Simulation summary

hexagonal Pd2Ge (P-62m) / SCAN / total spin moment per formula unit: 0.00 μB
Ca5Au3 (I4/mcm) / GGA-PBE / total spin moment per formula unit: 0.00 μB
Nb3AlC (Cmcm) / r²SCAN / total spin moment per formula unit: 0.00 μB
Cd3(BO3)2 (Pnnm) / r²SCAN / total spin moment per formula unit: 0.00 μB
Mn4C (Pm-3m) / r²SCAN / total spin moment per formula unit: 5.51 μB
Ba6Au3Sb (P21/m) / r²SCAN / total spin moment per formula unit: 0.00 μB
GdCuOSe (P4/nmm) / TASK (remark: other calculations of this phase find no net moment) / total spin moment per formula unit: 7.0 μB
Nb3Al2 (P4/mbm) / r2SCAN+rVV10 / total spin moment per formula unit: 0.00 μB
dipotassium ditungstate (P21212) / r²SCAN / total spin moment per formula unit: 0.00 μB
NaHf5Al4C8 (R-3m) / r²SCAN / total spin moment per formula unit: 0.00 μB
rock-salt TaC (Fm-3m) / LDA / total spin moment per formula unit: 0.00 μB
CsLi11TaSb3S16 (P21) / r2SCAN+rVV10 / total spin moment per formula unit: 0.00 μB